With r2SCAN, we obtain for triclinic In2O(PO4) (space group P-1, triclinic) a C11 of 172 GPa, a C12 of 65.0 GPa, a C13 of 62.6 GPa, a C22 of 235 GPa, a C23 of 53.9 GPa and a C33 of 152 GPa.

Calculations on tetragonal ordered K1.5Na0.5O (space group P-4m2, tetragonal) with SevenNet-0 (machine-learned potential) yield an average volume per atom of 20.6 Å³/atom.

With PBEsol, we obtain for a (110)-oriented surface of cubic ScZrRuFe (space group F-43m, cubic) (11.1 Å film) a near-Fermi-level density of states (DOS, window half-width ≈ 0.2 eV) of 0.983 states/eV per atom, a spin polarisation of the electronic states near the Fermi level of -22.48 % and a maximum site-projected spin moment of 2.021 μ_B.

Calculations on orthorhombic Ca2NiPdSn4 (space group Amm2, orthorhombic) with r2SCAN yield a bulk elastic modulus of 65 GPa.

Calculations on cubic SmTl (space group Pm-3m, cubic) with r2SCAN yield a Sm 5d partial density of states at the Fermi level per eV per Sm atom of 0.95, a Tl 6s partial density of states at the Fermi level per eV per Tl atom of 0.036 and a Tl 6p partial density of states at the Fermi level per eV per Tl atom of 0.21.

With r2SCAN, we obtain for monoclinic IrSiSe (space group P21/c, monoclinic) a mean LO phonon frequency ω_LO of 45 meV.

With r2SCAN+U, we obtain for KGdCuO3 (space group Immm) a calculated smallest direct band-gap energy E_g,dir of 1.57 eV.

Calculations on C12H8Br2N2O2Ru (space group Pc) with r2SCAN+rVV10 yield an average Bader volume per N atom of 12.1 Å³, an average Bader volume per H atom of 6.2 Å³, an average Bader volume per Ru atom of 13.2 Å³, an average Bader volume per C atom of 10.6 Å³, an average Bader volume per O atom of 20.6 Å³ and an average Bader volume per Br atom of 39.1 Å³.